DFT results

| Compound | Symmetry | Theory | Result |
|---|---|---|---|
| In4GeSb2Te | #121 | r2SCAN+rVV10 | square root of the per-axis mean-square displacement (MSD) of In at 0 K 0.044 Å; square root of the per-axis mean-square displacement (MSD) of Ge at 0 K 0.046 Å; square root of the per-axis mean-square displacement (MSD) of Sb at 0 K 0.041 Å; square root of the per-axis mean-square displacement (MSD) of Te at 0 K 0.041 Å |
| Na2Mg(CO3)2 | #148 | r²SCAN | square root of the per-axis mean-square displacement (MSD) of Na at 0 K 0.067 Å; square root of the per-axis mean-square displacement (MSD) of Mg at 0 K 0.051 Å; square root of the per-axis mean-square displacement (MSD) of C at 0 K 0.051 Å; square root of the per-axis mean-square displacement (MSD) of O at 0 K 0.062 Å |
| NiTi2O5 | Cmcm | r2SCAN+U | square root of the per-axis mean-square displacement (MSD) of Ni at 0 K 0.040 Å; square root of the per-axis mean-square displacement (MSD) of Ti at 0 K 0.039 Å; square root of the per-axis mean-square displacement (MSD) of O at 0 K 0.056 Å |
| Ba2Bi2S5 | #12 | r2SCAN+rVV10 | square root of the per-axis mean-square displacement (MSD) of Ba at 0 K 0.043 Å; square root of the per-axis mean-square displacement (MSD) of Bi at 0 K 0.037 Å; square root of the per-axis mean-square displacement (MSD) of S at 0 K 0.059 Å |
| ScNbIr2Bi2 | #31 | r²SCAN | square root of the per-axis mean-square displacement (MSD) of Sc at 0 K 0.043 Å; square root of the per-axis mean-square displacement (MSD) of Nb at 0 K 0.033 Å; square root of the per-axis mean-square displacement (MSD) of Ir at 0 K 0.029 Å; square root of the per-axis mean-square displacement (MSD) of Bi at 0 K 0.029 Å |
| TiW7 | #229 | r²SCAN | square root of the per-axis mean-square displacement (MSD) of Ti at 0 K 0.036 Å; square root of the per-axis mean-square displacement (MSD) of W at 0 K 0.025 Å |
| NiGeSe3 | C2/m | r2SCAN+rVV10 | square root of the per-axis mean-square displacement (MSD) of Ni at 0 K 0.045 Å; square root of the per-axis mean-square displacement (MSD) of Ge at 0 K 0.043 Å; square root of the per-axis mean-square displacement (MSD) of Se at 0 K 0.045 Å |
| TlSbTe2 (thallium antimony telluride) | #166 | r2SCAN+rVV10 | square root of the per-axis mean-square displacement (MSD) of Tl at 0 K 0.045 Å; square root of the per-axis mean-square displacement (MSD) of Sb at 0 K 0.046 Å; square root of the per-axis mean-square displacement (MSD) of Te at 0 K 0.041 Å |
| Ca3BN3 | #176 | r²SCAN | square root of the per-axis mean-square displacement (MSD) of Ca at 0 K 0.047 Å; square root of the per-axis mean-square displacement (MSD) of B at 0 K 0.054 Å; square root of the per-axis mean-square displacement (MSD) of N at 0 K 0.057 Å |
| Ba2CoNbO6 | I4/mmm | r2SCAN+U | square root of the per-axis mean-square displacement (MSD) of Ba at 0 K 0.034 Å; square root of the per-axis mean-square displacement (MSD) of Co at 0 K 0.040 Å; square root of the per-axis mean-square displacement (MSD) of Nb at 0 K 0.032 Å; square root of the per-axis mean-square displacement (MSD) of O at 0 K 0.058 Å |
| Mg3CrN4 | #31 | r²SCAN | square root of the per-axis mean-square displacement (MSD) of Mg at 0 K 0.052 Å; square root of the per-axis mean-square displacement (MSD) of Cr at 0 K 0.035 Å; square root of the per-axis mean-square displacement (MSD) of N at 0 K 0.054 Å |
| ZrSnTe | #129 | r²SCAN | square root of the per-axis mean-square displacement (MSD) of Zr at 0 K 0.037 Å; square root of the per-axis mean-square displacement (MSD) of Sn at 0 K 0.035 Å; square root of the per-axis mean-square displacement (MSD) of Te at 0 K 0.035 Å |
| La3LuBeS7 | P63 | r²SCAN | square root of the per-axis mean-square displacement (MSD) of La at 0 K 0.039 Å; square root of the per-axis mean-square displacement (MSD) of Lu at 0 K 0.033 Å; square root of the per-axis mean-square displacement (MSD) of Be at 0 K 0.071 Å; square root of the per-axis mean-square displacement (MSD) of S at 0 K 0.052 Å |
| SrSnSe3 | Pnma | r2SCAN+rVV10 | square root of the per-axis mean-square displacement (MSD) of Sr at 0 K 0.046 Å; square root of the per-axis mean-square displacement (MSD) of Sn at 0 K 0.039 Å; square root of the per-axis mean-square displacement (MSD) of Se at 0 K 0.043 Å |
| ZnAlON | #26 | r²SCAN | square root of the per-axis mean-square displacement (MSD) of Zn at 0 K 0.041 Å; square root of the per-axis mean-square displacement (MSD) of Al at 0 K 0.043 Å; square root of the per-axis mean-square displacement (MSD) of O at 0 K 0.051 Å; square root of the per-axis mean-square displacement (MSD) of N at 0 K 0.050 Å |
| MgNi4O8 | #166 | r2SCAN+U | square root of the per-axis mean-square displacement (MSD) of Mg at 0 K 0.050 Å; square root of the per-axis mean-square displacement (MSD) of Ni at 0 K 0.034 Å; square root of the per-axis mean-square displacement (MSD) of O at 0 K 0.050 Å |
| Zn2SiO4 | I-42m | r²SCAN | square root of the per-axis mean-square displacement (MSD) of Zn at 0 K 0.043 Å; square root of the per-axis mean-square displacement (MSD) of Si at 0 K 0.042 Å; square root of the per-axis mean-square displacement (MSD) of O at 0 K 0.056 Å |
| SrGe(PO4)2 | #15 | r²SCAN | square root of the per-axis mean-square displacement (MSD) of Sr at 0 K 0.043 Å; square root of the per-axis mean-square displacement (MSD) of Ge at 0 K 0.034 Å; square root of the per-axis mean-square displacement (MSD) of P at 0 K 0.038 Å; square root of the per-axis mean-square displacement (MSD) of O at 0 K 0.056 Å |
| ZnNi4O5 | #12 | r2SCAN+U | square root of the per-axis mean-square displacement (MSD) of Zn at 0 K 0.040 Å; square root of the per-axis mean-square displacement (MSD) of Ni at 0 K 0.037 Å; square root of the per-axis mean-square displacement (MSD) of O at 0 K 0.053 Å |
| Rb2MnBr4 | #139 | r2SCAN+U+rVV10 | square root of the per-axis mean-square displacement (MSD) of Rb at 0 K 0.061 Å; square root of the per-axis mean-square displacement (MSD) of Mn at 0 K 0.051 Å; square root of the per-axis mean-square displacement (MSD) of Br at 0 K 0.058 Å |